DFT results

Crystal, Symmetry, Functional, Result
Rb2Li2ZnCdSe4, C222, r²SCAN, unit cell volume 514.7 Å³; number of formula units Z 2
ScNbSn intermetallic, P63/mmc, r²SCAN, unit-cell volume 122.6 Å³; number of atoms in the cell 6
Ca4ZnCu5In2 intermetallic, Amm2, GGA-PBEsol, cell volume 455.0 Å³; number of formula units Z 2
Mn5NiSi6, P3, r²SCAN, volume of the unit cell (Z = 2) 277.9 Å³
tin silicide Sn2Si3, C2/m, PET-OMat-S (machine-learned potential), unit cell volume 517.1 Å³; number of formula units Z 4
ZrZnGa2 intermetallic, P4/mmm, GGA-PBEsol, conventional cell volume 64.76 Å³; number of formula units Z 1
Sr4Zn3Si5, P-6m2, r²SCAN, unit cell volume 283.7 Å³; number of formula units Z 1
scandium phosphide ScP2, P6/mmm, r²SCAN+D3(BJ), unit cell volume 48.71 Å³; number of atoms in the cell 3; volume per atom 16.24 Å³
AcNiBC, P4/nmm, r²SCAN, unit cell volume 120.8 Å³; number of formula units Z 2
CdZn3S2Te2, Pm, PET-MAD-S 1.6 (machine-learned potential), conventional cell volume 202.8 Å³; number of formula units Z 1
In2CO, R3m, SevenNet-l3i5 (machine-learned potential), cell volume V (hexagonal axes) 203.7 Å³; number of atoms in the cell 12
Na2CdSiS4, I-42m, GGA-PBEsol, volume of the unit cell 383.0 Å³; number of formula units Z 2
Li2Ca3N6, Pmma, r²SCAN, cell volume V (44 atoms) 543.4 Å³
indium tin sulfide InSnS2, P-1, r²SCAN+rVV10, unit cell volume (32 atoms) 812.5 Å³
Mg6AgZn intermetallic, I4/mmm, PET-OMat-S (machine-learned potential), unit cell volume 328.8 Å³; number of formula units Z 2
MgHfAgZn intermetallic, F-43m, r²SCAN, unit cell volume (16 atoms) 285.2 Å³
MgLi2SiS4, I-42m, r²SCAN-L, volume of the unit cell (16 atoms) 312.8 Å³
CdLaPt2Al2 intermetallic, P-3m1, r²SCAN+SOC, volume of the conventional unit cell (6 atoms) 119.5 Å³
Ba2ZnAl intermetallic, R3m, PET-OMAD-S (machine-learned potential), "unit cell volume (hexagonal axes, 12 atoms) 476.7 Å³; volume per atom 39.73 Å³"
NaIrSSe, R3m, GGA-PBEsol, "volume of the unit cell (hexagonal axes, Z = 3) 230.2 Å³; volume per atom 19.19 Å³"
potassium protactinium nitride KPaN2, R-3m, r²SCAN, unit cell volume (hexagonal axes) 214.7 Å³; number of atoms in the cell 12
Ir2AuZn8 intermetallic, Cmmm, r²SCAN, cell volume 333.3 Å³; number of formula units Z 2
RhPd5 intermetallic, P4/mmm, PET-OMat-S (machine-learned potential), cell volume V (Z = 1) 90.61 Å³
PbSnSeTe, R3m, GGA-PBEsol, "cell volume V (hexagonal axes, 12 atoms) 356.4 Å³; volume per atom 29.70 Å³"
Ga3Al4PAs6, Cm, GFN1-xTB (tight binding), cell volume 628.6 Å³; number of formula units Z 2
lanthanum nickel silicide La2Ni2Si, I4/mmm, r²SCAN, cell volume (10 atoms) 213.2 Å³
calcium dioxide (CaO2), C2/c, r²SCAN, unit cell volume 147.5 Å³; number of atoms in the cell 12
Y2AuAg3 intermetallic, P4mm, GGA-PBEsol, volume of the conventional unit cell 122.6 Å³; number of atoms in the cell 6; volume per atom 20.43 Å³
Hg3ZnSe2Te2, R3m, BEEF-vdW, cell volume (hexagonal axes) 793.7 Å³; number of formula units Z 3; volume per atom 33.07 Å³
Rh2FeGa, Fm-3m, GGA-PBE, unit cell volume 219.7 Å³; number of formula units Z 4
cesium aluminum chloride Cs2AlCl5, P4/mmm, SCAN, conventional cell volume 263.9 Å³; number of atoms in the cell 8
Nb2CSe2, P-3c1, r²SCAN+rVV10, volume of the unit cell 1251 Å³; number of atoms in the cell 70